DFT results

Formula  Symmetry  Method  Heat capacity Cv at 50 K [J/(mol K)]  Heat capacity Cv at 100 K [J/(mol K)]  Heat capacity Cv at 200 K [J/(mol K)]  Heat capacity Cv at 298 K [J/(mol K)]  Heat capacity Cv at 600 K [J/(mol K)]  Heat capacity Cv at 1000 K [J/(mol K)]
lanthanum oxycarbonate (La2O2(CO3))  No. 15  DFT-r2SCAN  29.6  73.6  120.8  144.0  175.2  188.8
FeSn2C6N6  No. 147  r²SCAN+rVV10  60  125  212  258  312  340
CsBC3BrF9  P213  DFT-r2SCAN  98  144  204  248  321  351
MnMgBiO6  No. 2  DFT-r2SCAN  22.5  62.1  132.3  171.0  207.9  218.7
SrGa4O7  Pmn21  DFT-r2SCAN  50  109  181  226  275  290
GaInSeS2  No. 36  r²SCAN+rVV10  35.5  72.5  104.5  114.5  122.0  124.0
Mn3NiMgO8  No. 166  r²SCAN+U  16  60  164  229  295  313
Sr2BaS3  No. 164  r²SCAN+rVV10  47.4  100.8  133.8  142.2  147.6  148.8
Cs2LiScCl6  R-3m  r²SCAN+rVV10  99  171  222  236  246  248
FeLiSe4O10  No. 30  r²SCAN+U  58  142  250  306  368  387
C10H18MnN2O8  No. 14  r²SCAN+rVV10  101  203  316  402  604  753
Ba3MnUS6  R-3c  r²SCAN+rVV10  89  179  242  258  271  273